Within r2SCAN+SOC, FrH2 in C2/m is found to have a valence spin splitting of 0.00 meV, a valence spin splitting coefficient α of 0.00 eV Å, a conduction spin splitting of 0.00 meV and a conduction spin splitting coefficient α of 0.00 eV Å. K3NaSe2O6 in P-3m1, no. 164 was studied in r2SCAN+SOC, where its valence spin splitting equals 0.00 meV, its valence spin splitting coefficient α equals 0.00 eV Å, its conduction spin splitting equals 0.00 meV and its conduction spin splitting coefficient α equals 0.00 eV Å.